{"compound": "monoclinic La₄SiPS₂", "space_group": "P2/m", "method": "r²SCAN+rVV10", "states at the Fermi level per eV per atom of its element (La 5d)": 0.38, "states at the Fermi level per eV per atom of its element (La 4f)": 0.056, "states at the Fermi level per eV per atom of its element (Si 3p)": 0.16, "states at the Fermi level per eV per atom of its element (P 3p)": 0.054, "states at the Fermi level per eV per atom of its element (S 3p)": 0.045}
{"compound": "ericlaxmanite (Cu₄O(AsO₄)₂)", "method": "r²SCAN+U", "largest spin moment within a sphere [μB]": 0.73}
{"compound": "cubic RbBaRhF₆", "space_group": "F4̄3m", "method": "DFT (r2SCAN)", "calculated band gap [eV]": 2.8}
{"compound": "β-BeO", "system": "for T = 300 K", "observed": "BeO (P63mc): thermal conductivity = 270 W/(m K) (ceramic, 323 K, 99.5% BeO)", "method": "DFT (r2SCAN)", "lattice thermal conductivity [W/(m K)]": 210, "isotopically pure lattice thermal conductivity [W/(m K)]": 210, "lattice thermal conductivity in 100 nm grains [W/(m K)]": 90, "lattice thermal diffusivity [mm²/s]": 69, "isochoric heat capacity [MJ/(m³ K)]": 3.00, "heat capacity weighted anharmonic linewidth percent of frequency": 0.28}
{"compound": "rhombohedral LiSr₃CeMgCd₄As₇", "space_group": "R3m", "method": "DFT (r2SCAN)", "volume [Å³/atom]": 25}
{"compound": "tetragonal ZnGaAlTe₄", "space_group": "I4̄", "system": "electrons", "method": "HSE06+SOC", "Seebeck coefficient at 600 K (doping 1e+18 per cm³) [μV/K]": -475, "Seebeck coefficient at 600 K (doping 1e+19 per cm³) [μV/K]": -282, "Seebeck coefficient at 600 K (doping 1e+20 per cm³) [μV/K]": -127, "Seebeck coefficient at 600 K (doping 1e+21 per cm³) [μV/K]": -71}
{"compound": "rhombohedral Cd₄SnS₄Te", "space_group": "R3m", "method": "DFT (PBEsol)", "formation energy [eV/atom]": -0.4}
{"compound": "MnW gate on HfO₂", "method": "DFT (r2SCAN)", "remark": "a learned potential made the glass; this method failed a lab check: effective work function on HfO₂", "effective work function [eV]": 3.958}
{"compound": "trigonal FrSc(SeO₄)₂", "space_group": "P3̄", "system": "missing oxygen atom, crystallographic site 2d, x/a = 1/3, y/b = 2/3, z/c = 0.13", "method": "r²SCAN with HSE06 band edges", "remark": "further charges may be stable", "zero phonon line (electron capture at charge +1) [eV]": 4.72, "relaxation energy (electron capture at charge +1) [eV]": 1.52, "mean phonon energy (electron capture at charge +1) [meV]": 56, "classical barrier to nonradiative capture (electron capture at charge +1) [eV]": 1.68, "emission peak if radiative (electron capture at charge +1) [eV]": 3.20, "emission width at 300 K (electron capture at charge +1) [eV]": 0.77}
{"compound": "CaAlO(BO3)", "space_group": "Ccc2", "system": "electrons", "method": "HSE06+SOC", "highest power factor over relaxation time (300 K) [×10¹⁰ W/(m K² s)]": 3.0, "highest power factor over relaxation time (600 K) [×10¹⁰ W/(m K² s)]": 8.4, "highest power factor over relaxation time (900 K) [×10¹⁰ W/(m K² s)]": 15}
{"compound": "Zr9O10", "space_group": "Amm2", "method": "DFT (r2SCAN)", "net magnetic moment [μB/atom]": 0.0}
{"compound": "Ti3Ir2Ga", "space_group": "P4/mmm", "method": "DFT (r2SCAN)", "colour CIELAB (L*)": 79, "colour CIELAB (a*)": -3, "colour CIELAB (b*)": 0.00, "colour CIELAB (C*)": 3}
{"compound": "tetragonal Ca₈As₅I", "space_group": "I4̄", "method": "r²SCAN+rVV10", "nearest neighbours (Ca–As) [Å]": 2.89, "nearest neighbours (Ca–I) [Å]": 3.18}
{"compound": "triclinic Li₂Mn₅O₁₀", "space_group": "P1̄", "method": "r²SCAN+U shifted to the HSE06 gap", "calculated onset above band gap [eV]": 0.09, "onset of direct absorption at 10 per μm [eV]": 2.11, "efficiency of an ideal solar cell 0.5 μm thick by direct absorption [%]": 20.3}
{"compound": "chalcopyrite CdSiAs₂", "space_group": "I4̄2d", "system": "interstitial hydrogen atom", "method": "r²SCAN, against HSE06's band edges", "defect's donor level, below the conduction-band bottom [eV]": 0.56, "defect's acceptor level, above the valence-band top [eV]": 0.87, "defect's deepest level, from the nearer band edge [eV]": 0.56, "formation energy of interstitial H⁺ at the valence-band top, from H2 gas [eV]": 0.95}
{"compound": "cubic Ge₃P₄", "space_group": "P4̄3m", "method": "DFT (PBEsol)", "lowest optical phonon at the zone centre (negative if imaginary) [cm⁻¹]": 96.80}
{"compound": "orthorhombic SrEuNb₄O₁₂", "space_group": "Amm2", "method": "DFT (r2SCAN)", "calculated band gap [eV]": 0.0}
{"compound": "Ag2SnTe3", "space_group": "Cmc21", "method": "HSE06+SOC", "undoped carriers of each sign (300 K) [per cm³]": 1.4e+15, "undoped carriers of each sign (600 K) [per cm³]": 2.2e+17, "undoped carriers of each sign (900 K) [per cm³]": 2.4e+18}
{"compound": "Hf(SeO3)2", "space_group": "P-3", "method": "r²SCAN+rVV10", "static dielectric constant": 10}
{"compound": "HfTi2Zn3", "space_group": "P4/mmm", "method": "PET-OMat-S (machine-learned potential)", "lowest optical phonon at the zone centre (negative if imaginary) [cm⁻¹]": 96.66}
{"compound": "tetragonal La₆MnZnN₂", "space_group": "I4/mmm", "system": "-1.2% equibiaxial strain in (110)", "method": "hybrid DFT (HSE06)", "remark": "doubtful", "volume [Å³/atom]": 25}
{"compound": "monoclinic Mg₃ZrTi₂N₆", "space_group": "C2/m", "method": "hybrid DFT (HSE06)", "calculated least direct gap [eV]": 2.35, "calculated band gap with spin-orbit coupling [eV]": 1.50}
{"compound": "triclinic AuSiF₆", "space_group": "P1̄", "method": "DFT (r2SCAN)", "bulk over shear modulus": 2.22, "longitudinal sound speed [km/s]": 2.92, "transverse sound speed [km/s]": 1.55, "mean sound speed [km/s]": 1.73, "Debye temperature [K]": 222, "minimum lattice thermal conductivity [W/(m K)]": 0.62}
{"compound": "orthorhombic LaMg₂TaN₄", "space_group": "Pmn2₁", "method": "DFT (r2SCAN)", "isochoric specific heat at 298 K [J/(g K)]": 0.355}
{"compound": "In2VBr6", "space_group": "R3", "method": "r²SCAN+U+rVV10 shifted to the HSE06 gap", "calculated onset above band gap [eV]": 0.03, "onset of direct absorption at 10 per μm [eV]": 2.77, "direct absorption at 589 nm [per μm]": 0.00, "efficiency of an ideal solar cell 0.5 μm thick by direct absorption [%]": 7.7}
{"compound": "monoclinic YOF", "space_group": "P2₁/c", "method": "DFT (r2SCAN)", "electrons per atom (filled shells, Y 4d)": 1.1, "band centre from the valence band top (filled shells, Y 4d) [eV]": -2.48, "electrons per atom (filled shells, O 2p)": 4.9, "band centre from the valence band top (filled shells, O 2p) [eV]": -1.30, "electrons per atom (filled shells, F 2p)": 5.6, "band centre from the valence band top (filled shells, F 2p) [eV]": -3.81}
{"compound": "CsVSe3", "space_group": "C2221", "method": "hybrid DFT (HSE06)", "lowest optical phonon at the zone centre (negative if imaginary) [cm⁻¹]": -90.23}
{"compound": "orthorhombic KBa₃O₂", "space_group": "Pmmn", "method": "DFT (r2SCAN)", "contrast of the reflectance between polarisations at 633 nm [points]": 31, "mean ε2 of the transitions between bands from 800 to 2500 nm": 9.3, "mean absorption of a small sphere in water from 700 to 1350 nm [μm² per μm³]": 36.9, "mean absorption of a small sphere in water from 400 to 700 nm [μm² per μm³]": 23.4}
{"compound": "tetragonal AlGaAs₂(100) [zincblende (110)] covered by rhombohedral MoB₂(101̄4)", "method": "r²SCAN+rVV10", "shortest distance across [Å]": 2.11, "interface dipole [eV]": 0.330}
{"compound": "K3TlCl6", "space_group": "P21/c", "method": "r²SCAN+rVV10", "bulk modulus [GPa]": 19}
{"compound": "rocksalt HfC", "observed": "formation enthalpy = -209.6 kJ/mol", "method": "PET-MAD (a learned potential that was trained on r²SCAN), at its own relaxed structure and not DFT's", "formation energy [eV/atom]": -1.1}
{"compound": "monoclinic Ag₂Cu₃F₁₀", "space_group": "C2/m", "method": "DFT (r2SCAN)", "nearest neighbours (Cu–F) [Å]": 1.82, "nearest neighbours (Ag–F) [Å]": 2.32}